Simulation summary

DFT-r2SCAN predicts that anticotunnite lithia has a net magnetic moment of 0.00 μB/atom.
DFT-r2SCAN gives In2N5NbZn2 in Pna2_1, #33 a net magnetic moment of 0.00 μB/atom.